First-principles data

SrEu2UO6 in P21/c, no. 14; r²SCAN; DOS at EF: 1.15 per eV per atom
Y3NiGa3Sn2 in P-62m; r²SCAN; DOS at EF: 0.53 per eV per atom
BiCrIrO6 in P42nm, no. 102; r²SCAN+U; DOS at EF: 0.084 per eV per atom
Sc2TiPtN in P4/mmm; r²SCAN; DOS at EF: 0.52 per eV per atom